crystal & space group & method & remark & net magnetic moment [μB/formula unit] \\
\hline
Ti$_{4}$Nb$_{2}$SnB$_{10}$S$_{2}$ & P$\bar{6}$m2 & DFT (r2SCAN) & - & 0.00 \\
Mn$_{2}$GaB$_{6}$ & R$\bar{3}$m & WC & another spin order may be lower & 4.85 \\
CaTa26C27 & Fm-3m & DFT (r2SCAN) & - & 0.00 \\
Sr$_{8}$Ti$_{7}$O$_{20}$(O$_{2}$)$_{2}$ & P$\bar{1}$ & r²SCAN+U & - & 0.00 \\